According to SCAN, NaO (P-6m2) has a cell volume V of 48.92 Å³ and a number of atoms in the cell of 4. At the r2SCAN level, PbGe4 (Imm2) shows a cell volume V (Z = 4) of 523.0 Å³. According to PBEsol, tetragonal HLiPd (P4/mmm, no. 123) has a cell volume V of 29.82 Å³ and a number of atoms in the cell of 3. According to AM05, Rh2As (Fm-3m) has a cell volume V of 182.3 Å³ and a number of atoms in the cell of 12. According to SevenNet-l3i5+D3(BJ) (machine-learned potential), trigonal F6GdSc (P-3m1, no. 164) has a cell volume V of 111.0 Å³ and a number of atoms in the cell of 8. At the PBEsol level, LaYAl2 (P4/mmm) shows a cell volume V of 98.09 Å³ and a number of formula units Z of 1. At the r2SCAN+rVV10 level, Ba3(O2)F4 (C2/m) shows a cell volume V (18 atoms) of 329.6 Å³ and a volume per atom of 18.31 Å³. At the r2SCAN level, tetragonal AcPd5Si (P4/mmm, no. 123) shows a cell volume V of 124.9 Å³ and a number of formula units Z of 1. At the r2SCAN level, rhombohedral AlB3GaN5 (R3m, no. 160) shows a cell volume V (hexagonal axes, Z = 3) of 235.5 Å³. At the PET-OMAD-S (machine-learned potential) level, rhombohedral HLiO6Ta2 (R3, no. 146) shows a cell volume V (hexagonal axes) of 285.7 Å³, a number of atoms in the cell of 30 and a volume per atom of 9.524 Å³. At the PET-OMat-S (machine-learned potential) level, trigonal C6HfNbTa4 (P3m1, no. 156) shows a cell volume V of 137.4 Å³ and a number of formula units Z of 1. According to r2SCAN, monoclinic MoNb4Sn2Ti (Pm, no. 6) has a cell volume V of 144.7 Å³ and a number of formula units Z of 1.